Compound & Space group & System & Method & Result \\
\hline
CuGd$_{2}$CsS$_{4}$ & Cmcm & - & r2SCAN+rVV10 & Gd quadrupolar coupling constant C$_{Q}$ (absolute value) 79.2 MHz; highest ν$_{NQR}$(Gd) 39.6 MHz; EFG tensor eigenvalue V$_{zz}$ for Cu -2.92 ×10²¹ V/m²; electric field gradient asymmetry η at the copper nucleus 0.38; Cu quadrupolar coupling constant C$_{Q}$ (absolute value) 15.5 MHz; highest ν$_{NQR}$(Cu) 7.94 MHz \\
AgBaSF & P4/nmm & - & r2SCAN meta-GGA & energy above hull (E$_{hull}$) 0.0 meV/atom; cohesive energy of the solid 4.46 eV/atom; density 5.83 g/cm^3 \\
CuSrSbSe$_{3}$ & P2$_{1}$/m & 121Sb Mössbauer resonance & r2SCAN+rVV10 & isomer shift at Sb nuclei (InSb standard) -8.44 mm/s; Mössbauer quadrupole coupling of antimony 2.43 mm/s; EFG tensor eigenvalue V$_{zz}$ for Sb -5.55 ×10²¹ V/m²; electric field gradient asymmetry η at the antimony nucleus 0.22 \\
C10H10Cl6CoN2 & P-1 & - & r2SCAN+rVV10 & net magnetization 0.090 T \\
Au$_{2}$PdBa$_{4}$ & C2/m & - & r2SCAN meta-GGA & second-order elastic constant C$_{44}$ 11.1 GPa; second-order elastic constant C$_{55}$ 10.1 GPa; second-order elastic constant C$_{66}$ 6.3 GPa; second-order elastic constant C$_{15}$ -2.1 GPa; second-order elastic constant C$_{25}$ 2.2 GPa; second-order elastic constant C$_{35}$ 2.3 GPa \\
Mg$_{0.257}$Cd$_{0.743}$Se & F$\bar{4}$3m & chemically disordered alloy & HSE06 hybrid DFT & theoretical VBM–CBM gap 2.00 eV \\
RuFeBaAs$_{2}$ & I$\bar{4}$m2 & - & r2SCAN meta-GGA & intraband plasma frequency 1.76 eV; square root of the mean-square Fermi velocity 3.57 ×10⁵ m/s; resistivity–mean free path product (ρλ) 59.8 ×10⁻¹⁶ Ω m²; smallest intraband plasma frequency 1.60 eV; highest plasma frequency ω$_{p}$ in any direction 1.84 eV; electrical resistivity times electron mean free path (ρ·λ) for transport along the best axis 50.7 ×10⁻¹⁶ Ω m² \\
C16H16Se2 & P21/c & - & r2SCAN+rVV10 & splitting of the top two valence bands 0.00 eV \\
(0 2 1)-oriented Ga$_{3}$Mg$_{9}$Sr surface & C2/m & terminated by half a layer of Mg over Mg and MgGa$_{3}$ & r2SCAN meta-GGA & workfunction 3.67 eV \\
CuTlSe$_{2}$ & I$\bar{4}$2d & - & r2SCAN meta-GGA & occupied Se 4p band center relative to the Fermi level -3.46 eV \\
Al7S10 & R32 & holes & HSE06 + spin-orbit coupling & Seebeck coefficient at 900 K and a carrier concentration of 1e+18 cm⁻³ 771 μV K⁻¹; Seebeck coefficient at 900 K and a carrier concentration of 1e+19 cm⁻³ 573 μV K⁻¹; Seebeck coefficient at 900 K and a carrier concentration of 1e+20 cm⁻³ 374 μV K⁻¹; Seebeck coefficient at 900 K and a carrier concentration of 1e+21 cm⁻³ 175 μV K⁻¹ \\
Zn$_{2}$Sc & Imma & - & r2SCAN meta-GGA & Zn quadrupolar coupling constant C$_{Q}$ (absolute value) 17.9 MHz; highest ν$_{NQR}$(Zn) 5.37 MHz \\